Reported measurements

Researchers measured NdBa2Cu3O6.13 (powder, saturation moment, for Nd) and found that its ordered moment is 0.85 μB. When HoBa2Cu4O8 (powder, saturation, for Ho, along a) is measured, the ordered moment is 1.5 μB. When La0.6Sr0.4FeO2.920 (powder, quenched from 1100 C, for Fe, 10 K) is measured, the ordered moment is 3.1 μB. When LaOFeAs (SDW state, derived from NMR not neutrons, for Fe) is measured, the ordered moment is 0.63 μB. When GaFeO3 (Pna21, Pc2_1n, Fe1 site, for Fe) is measured, the ordered moment is 3.9 μB.